Calculated properties

| crystal | space group | case | functional | remark | result |
|---|---|---|---|---|---|
| rhombohedral SrCeN2 | R-3m | - | DFT-HSE06 | - | calculated smallest direct band-gap energy E_g,dir 2.12 eV |
| orthorhombic ZrTiAu | Imma | - | PET-OMAD-S (machine-learned potential) | - | lowest zone-center optical phonon frequency (negative if imaginary) 40.05 cm^-1 |
| MgAg4 | I4/m | - | DFT-r2SCAN | metallic, and in good metals electrons carry most of the heat | Wiedemann–Franz estimate of κ_e at T = 300 K 250 W/(m·K); B/G 3.08; longitudinal elastic wave velocity (v_l) 3.88 km/s; transverse speed of sound 1.85 km/s; average elastic wave velocity v_m 2.08 km/s; T_D 239 K; minimum lattice thermal conductivity κ_min 0.63 W/(m·K) |
| orthorhombic magnesium ditelluride (MgTe2) | Pnnm | - | HSEsol | - | calculated smallest direct band-gap energy E_g,dir 1.42 eV; calculated energy gap including spin-orbit interaction 1.39 eV; density ρ 5.26 g/cm³; formation energy ΔE_cp relative to the most competing phases 47 meV atom⁻¹ |
| Mg2CoCr3S8 | R-3m | (01-12) surface, ending in half a plane of Cr over 2 S, from the bulk band edges | DFT-r2SCAN | - | surface electron affinity 5.41 eV |
| orthorhombic Ta6NiRu5 | Immm | - | DFT-r2SCAN | - | product of resistivity and electron mean free path along the least favourable axis 12.7 ×10⁻¹⁶ Ω m² |
| MgZnSeS | P3m1 | - | DFT-r2SCAN | - | 3d-projected electron count per Zn site in the occupied bands 10; barycentre of the filled part of the Zn 3d band referenced to the valence band edge E_v -5.99 eV; 4p-projected electron count per Se site in the occupied bands 5.4; barycentre of the filled part of the Se 4p band referenced to the valence band edge E_v -1.62 eV; 3p-projected electron count per S site in the occupied bands 5.3; barycentre of the filled part of the S 3p band referenced to the valence band edge E_v -2.26 eV |
| orthorhombic MgCrBO4 | Pnma | - | r2SCAN+U and HSE06 | - | ε_∞ 3.45; lattice contribution to the static dielectric constant 4.36; index of refraction (n) 1.86; birefringence 0.143; sub-bandgap reflectance 0.090; α_e 6.83 Å³ per formula unit |
| Cs3Na2Cl5 | Immm | - | DFT-HSE06 | - | calculated E_gap 6.24 eV |
| C14H22Cl2Cu2N4O2 | P-1 | at 4 GPa | r2SCAN+D3(BJ) | - | maximum first-shell N–neighbour separation r_max 1.441 Å; relative volume change -15.42 % |
| orthorhombic VGe | Cmcm | - | DFT-r2SCAN | - | shear modulus of elasticity 89.4 GPa; elastic modulus 214 GPa; negative ratio of transverse to axial strain 0.20; density ρ 6.95 g/cm³; bulk modulus (K) 117 GPa; universal elastic anisotropy index 0.83 |
| monoclinic Sr3NiO5 | P21/m | - | r2SCAN+U | - | V/N 14.0 Å³ per atom |
| K2Pt(111) [Fm-3m] covered by Ca2Si(001) [Pnma] | - | - | r2SCAN+rVV10 with HSE06 band edges | - | valence-band offset (Ca2Si minus K2Pt) 1.63 eV; conduction-band offset (Ca2Si minus K2Pt) 0.48 eV |
| tetragonal Ti2RhPt | P4/mmm | - | DFT-r2SCAN | - | mean Ti Bader volume 9.7 Å³; mean Rh Bader volume 19.0 Å³; mean Pt Bader volume 21.8 Å³ |
| trigonal AlInW2O8 | P-3m1 | - | PET-OMat-S (machine-learned potential) | - | K_0 37 GPa |
| K3Nb2S11 | C2/c | - | DFT-HSE06 | - | calculated smallest direct band-gap energy E_g,dir 2.35 eV; calculated energy gap including spin-orbit interaction 2.32 eV |